Computed values

Task: estimate the r²SCAN result for BaIrZnGa2 (P4/mmm).
Answer: unscreened Drude plasma frequency ħω_p 2.92 eV, energy of the lowest-lying plasmon 0.67 eV, interband threshold energy E_ib 0.65 eV, width of the transparency window above the plasmon 0.00 eV, α_s (opaque sample) 59 % and visible light transmittance of a 10 nm film 28 %

Task: estimate the r²SCAN result for FeRh2Ir (I4/mmm).
Answer: mean Bader basin volume V_Bader of Fe 9.6 Å^3, mean Bader basin volume V_Bader of Rh 14.1 Å^3 and mean Bader basin volume V_Bader of Ir 16.3 Å^3

Q: What does r2SCAN+rVV10 give for a TiSe(10-10) (P63/mmc)/KCuO2(010) (Cmcm) stack (remark: this method failed a lab check: work of separation)?
A: The work of separation is 0.155 J/m^2.

Q: What does r²SCAN give for ZrTiIr (Pnma)?
A: The cell volume per atom is 18.4 Å3/atom.

Task: estimate the r²SCAN result for BaIrZn2Al (P4/mmm).
Answer: plasma energy ħω_p 3.10 eV, root mean square (RMS) electron velocity on the Fermi surface 5.73 ×10⁵ m/s, product of resistivity and mean free path 33.9 ×10⁻¹⁶ Ω m², smallest intraband plasma frequency 2.92 eV, maximum plasma frequency 3.43 eV and product of bulk resistivity and mean free path (ρ_0λ) along the optimal axis 28.9 ×10⁻¹⁶ Ω m²

Q: What does optB88-vdW give for the (100) surface of Sr2NiH5 (I4mm) (5.2 Å film)?
A: The N(E) within ~0.2 eV of E_F is 0.311 states/eV per atom.

Task: estimate the PBEsol result for TlTaF6 (R-3).
Answer: formation enthalpy -2.95 eV atom⁻¹

Task: estimate the r2SCAN+rVV10 result for Hg2InBi5 (Cm).
Answer: plasma energy ħω_p 3.84 eV, root mean square (RMS) electron velocity on the Fermi surface 6.69 ×10⁵ m/s, product of resistivity and mean free path 23.9 ×10⁻¹⁶ Ω m², smallest intraband plasma frequency 3.42 eV, maximum plasma frequency 4.43 eV and product of bulk resistivity and mean free path (ρ_0λ) along the optimal axis 20.0 ×10⁻¹⁶ Ω m²

Task: estimate the r2SCAN+SOC result for holes in NbAs2 (C2/m) (remark: The undoped crystal's own electrons and holes change the coefficient by 10 μV/K or more up to 10²⁰ per cm³ at 300 K, up to 10²¹ at 600 K and up to 10²¹ at 900 K, and the second set's often at heavier doping and lower temperature too. Those values, of which some even have their sign reversed, hang on the overlap, and on giving electrons and holes the same relaxation time. r2SCAN can close a real gap. HSE06 gives these bands no gap).
Answer: thermopower S with 1e+18 carriers/cm³ at 600 K -11 uV/K, thermopower S with 1e+19 carriers/cm³ at 600 K -9 uV/K, thermopower S with 1e+20 carriers/cm³ at 600 K 11 uV/K and thermopower S with 1e+21 carriers/cm³ at 600 K 62 uV/K

Task: estimate the r²SCAN result for LaSc5In3 (P-62m).
Answer: formation enthalpy -0.43 eV atom⁻¹

Q: What does r²SCAN give for NiSn2 (I4/mcm)?
A: The N(E) within ~0.4 eV of E_F is 0.435 states/eV per atom and the ω_max(Γ) of the simulation cell is 179.7 cm-1.

Task: estimate the PBEsol result for Cs2MgI2Cl2 (I4/mmm) (-2.25% uniaxial strain along [100]) (remark: without LO-TO splitting).
Answer: top zone-centre optical mode 217 cm-1

Task: estimate the r2SCAN+SOC result for HgGa4P4Se (R3m) (remark: The undoped crystal's own electrons and holes change the coefficient by 10 μV/K or more up to 10¹⁸ per cm³ at 900 K, and the second set's often at heavier doping and lower temperature too. Those values hang on the gap, and on giving electrons and holes the same relaxation time. r2SCAN usually makes a gap too narrow. HSE06 gives these bands a gap of 1.53 eV).
Answer: intrinsic σ/τ at 600 K 7.8e-05 ×10¹⁸ per Ω m s and intrinsic σ/τ at 900 K 0.0057 ×10¹⁸ per Ω m s

Q: What does r2SCAN+rVV10 with HSE06 band edges give for an Er dopant on a Cd site in CdAl4Sb4S (R3m) (in the growth that favours it most) (remark: further charges may be stable)?
A: The ΔE_f(q = +1) with the Fermi energy at the VBM is 0.74 eV and the ΔE_f(q = -1) with the Fermi energy at the VBM is 3.35 eV.

Task: estimate the r2SCAN+rVV10 result for Tl2CuI2F2 (P-1).
Answer: effective mass of electrons in the [110] direction 1.3 m₀, electron effective mass at 9° from [1−1−1] 4.9 m₀ and electron effective mass at 7° from [101] 17 m₀

Task: estimate the r2SCAN shifted to the HSE06 gap result for NdMoO4Cl (Pbam).
Answer: refractive index n_a at 589 nm 2.01, refractive index n along [010] at λ = 589 nm 2.01 and refractive index along the c axis at 589 nm 1.88

Q: What does r2SCAN shifted to the HSE06 gap+SOC give for PbZrO3 (R-3)?
A: The refractive index in the long-wavelength limit is 2.18, the electronic part of the relative permittivity (ε_el) is 4.77, the 589 nm refractive index is 2.27, the birefringence Δn at long wavelengths is 0.095, the optical birefringence at 589 nm is 0.102 and the ν_d is 19.
When PbZrO3 (Pbam) is measured, the refractive index is 2.16 (at 589 nm, least principal value) and the electronic permittivity is 4.8.

Q: What does r2SCAN+SOC give for electron carriers in CaAl2Sb2O7 (R32)?
A: The thermopower S with 1e+18 carriers/cm³ at 300 K is -611 uV/K, the thermopower S with 1e+19 carriers/cm³ at 300 K is -413 uV/K, the thermopower S with 1e+20 carriers/cm³ at 300 K is -215 uV/K and the thermopower S with 1e+21 carriers/cm³ at 300 K is -46 uV/K.

Task: estimate the r²SCAN result for δ′-NbN (P63/mmc) (+0.8% uniaxial strain along [0001]).
Answer: min. optical phonon freq. at Γ (imag. as negative) 175.6 cm-1, e-ph resistivity at 300 K (I ∥ ab) 20.94 uOhm cm, ρ_c (phonon-limited, 300 K) 16.45 uOhm cm, λ_ep 0.180 and electron mean free path (EMFP) at 300 K 15.39 nm
In the lab, unstrained NbN (fcc, Fm-3m) shows a resistivity of 78 μΩ cm. In the lab, unstrained NbN (phase not stated) shows a resistivity of 78 μΩ cm and an electron–phonon coupling constant of 0.95 (femtosecond pump-probe reflectivity).

Task: estimate the r²SCAN result for Li4SrN2 (I41/amd) (at 300 K).
Answer: median mean free path of heat-carrying phonons 17 nm, thermal-conductivity-weighted median phonon group velocity 3.3 km/s and median lifetime of the phonons responsible for heat conduction 3.8 ps

Q: What does HSE06+SOC give for Ag2HgSiO4 (Fmm2)?
A: The intrinsic Seebeck coefficient along the a axis at 600 K is -558 uV/K, the intrinsic Seebeck coefficient along the a axis at 900 K is -418 uV/K, the undoped b-axis Seebeck coefficient at 600 K is -669 uV/K, the undoped b-axis Seebeck coefficient at 900 K is -476 uV/K, the undoped thermopower at 600 K with ∇T along c is -777 uV/K and the undoped thermopower at 900 K with ∇T along c is -570 uV/K.

Task: estimate the r2SCAN+D3(BJ) result for Ca2MgAsSb (Cmc21).
Answer: CBM effective mass 0.33 m₀

Task: estimate the LDA result for Pb5S4Se (I4/mmm).
Answer: calculated min. direct gap 0.228 eV

Q: What does r2SCAN+SOC give for Sc3Co2In3 (Immm)?
A: The μ_orb of Co (spins ∥ b) is 0.069 Bohr magnetons and the orbital moment of Co for a-axis magnetisation is 0.061 Bohr magnetons.